Computed values

Co5Cr [P4/mmm] was studied in PBEsol+DMFT, where its electronic heat capacity coefficient equals 59.256 mJ/(mol K²).
VSeS [R-3m] was studied in PBEsol+DMFT, where its electronic heat capacity coefficient equals 9.882 mJ/(mol K²).
Within PBEsol+DMFT, NdCo2As2 [I4/mmm] is found to have an electronic heat capacity coefficient of 43.300 mJ/(mol K²).
Experiment gives TiB (Pnma) a Sommerfeld coefficient of 2.96 mJ/(mol K²). TiB [I4_1/amd] was studied in PBEsol+DMFT, where its electronic heat capacity coefficient equals 2.524 mJ/(mol K²).
La2PdCdSb2O2 [P-4m2] (on the lattice of La2PdZnSb2O2) was studied in PBEsol+DMFT, where its electronic heat capacity coefficient equals 5.000 mJ/(mol K²).
VHf2S3Se3 [R3] was studied in PBEsol+DMFT, where its electronic heat capacity coefficient equals 53.937 mJ/(mol K²).
NiFe2Mn [I4/mmm] was studied in PBEsol+DMFT, where its electronic heat capacity coefficient equals 60.72 mJ/(mol K²).
Within PBEsol+DMFT, SnVS3Se [Pm] is found to have an electronic heat capacity coefficient of 25.728 mJ/(mol K²).
Within PBEsol+DMFT, Ag3NiO6 [Cmmm] is found to have an electronic heat capacity coefficient of 3.17 mJ/(mol K²).
Within PBEsol+DMFT, Sn2VS3Te2Se [Cm] (on the lattice of TaSn2S3Te2Se) is found to have an electronic heat capacity coefficient of 50.202 mJ/(mol K²).
Within PBEsol+DMFT, a GaRhSr(100) slab [P4/nmm] (4.4 Å film) is found to have an electronic heat capacity coefficient of 5.592 mJ/(mol K²).
Co5Fe [P4/mmm] was studied in PBEsol+DMFT, where its electronic heat capacity coefficient equals 76.14 mJ/(mol K²).
NiCoIr2Cr2 [Pm] (1 + 1 superlattice) was studied in PBEsol+DMFT, where its electronic heat capacity coefficient equals 17.754 mJ/(mol K²).
a Cu2AgNi(11-20) slab [R-3m] (5.2 Å film) was studied in PBEsol+DMFT, where its electronic heat capacity coefficient equals 14.136 mJ/(mol K²).
Within PBEsol+DMFT, the (11-20) surface of TaFeB4 [P6/mmm] (9.3 Å film) is found to have an electronic heat capacity coefficient of 10.548 mJ/(mol K²).
ordered W0.8Mo0.2 [C2/m] was studied in PBEsol+DMFT, where its electronic heat capacity coefficient equals 1.111 mJ/(mol K²).
Within PBEsol+DMFT, Ir12Fe2CrTa [Pmm2] (remark: not the ground state) is found to have an electronic heat capacity coefficient of 90.40 mJ/(mol K²).
Within PBEsol+DMFT, Ag2VTa5 [P-4m2] is found to have an electronic heat capacity coefficient of 60.216 mJ/(mol K²).
Ru3Ge [Fm-3m] was studied in PBEsol+DMFT, where its electronic heat capacity coefficient equals 28.788 mJ/(mol K²).
Within PBEsol+DMFT, Cu2Sn3ZnO6 [P4mm] (on the lattice of Cd2Sn3ZnO6) is found to have an electronic heat capacity coefficient of 14.27 mJ/(mol K²).
Measurements on unstrained CoSi (P213) find a Sommerfeld coefficient of 1.3 mJ/(mol K²). B2 CoSi (+0.5% uniaxial strain along [001]) was studied in PBEsol+DMFT, where its electronic heat capacity coefficient equals 6.604 mJ/(mol K²).
Fe3Ge [Pm-3m] (-3% uniaxial strain along [111]) was studied in PBEsol+DMFT, where its electronic heat capacity coefficient equals 127.88 mJ/(mol K²).
Within PBEsol+DMFT, V4Ru8GaSi3 [Pmmm] is found to have an electronic heat capacity coefficient of 34.29 mJ/(mol K²).
Within PBEsol+DMFT, MgTi2C [R-3m] (+5.4% shear strain between [11-20] and [0001]) is found to have an electronic heat capacity coefficient of 4.604 mJ/(mol K²).